* spinel Rh2MgO4 [#227]: r2SCAN+rVV10 unit cell volume 618.8 Å³, number of atoms in the cell 56
* PbSi5Ge6 [Cm]: r2SCAN unit cell volume 545.0 Å³, number of formula units Z 2
* YSi [#62]: r2SCAN unit cell volume 173.7 Å³, number of formula units Z 4
* HgAg2GeSe2S2 [#31]: HSE06 unit cell volume 401.3 Å³, number of formula units Z 2, volume per atom 25.08 Å³
* SbAsTeSe2 [#160]: rev-vdW-DF2 unit cell volume (hexagonal axes, 15 atoms) 400.5 Å³, volume per atom 26.70 Å³
* Ta2O3Cl4 [#12]: r2SCAN+D4 unit cell volume (Z = 2) 397.4 Å³
* InAuS2 [#115]: PET-OMat-S (machine-learned potential) unit cell volume 99.48 Å³, number of formula units Z 1
* PtZrSi [#216]: r2SCAN unit cell volume (12 atoms) 227.7 Å³